| Crystal | Symmetry | Functional | Bulk modulus [GPa] |
|---|---|---|---|
| Ca5SnTe6 | C2/m | r²SCAN+rVV10 | 42 |